Calculated properties

Crystal, Space group, Theory, Sc-site Vzz [×10²¹ V/m²], Electric field gradient asymmetry η at the scandium nucleus, Magnitude of e²qQ/h at the Sc site [MHz], Highest ν_NQR(Sc) [MHz]
ScHf₂Ru₃, "P-3m1, no. 164", r2SCAN meta-GGA, 0.05, 0.00, 0.288, 0.062